[SevenNet-l3i5 (machine-learned potential)] ordered GaP₀.₃₇₅As₀.₆₂₅ (space group Cm, no. 8), nitrogen substituting for phosphorus (site 3 of 3), 1 of 6 replaced: ΔE_sub = 1.61 eV
[HSEsol] Hf2IrCo2, (100) film, about 10 Å thick (on the ordered crystal's own axes), with Fe for the outermost Co: theoretical energy gap = 0.00 eV